| Formula | Space group | Functional | Absorption cross section per unit volume of a small sphere in water from 400 to 700 nm [μm²/μm³] | Absorption cross section per unit volume of a small sphere in water from 700 to 1350 nm [μm²/μm³] |
|---|---|---|---|---|
| TiAl2 | I41/amd | DFT-r2SCAN | 15 | 4.8 |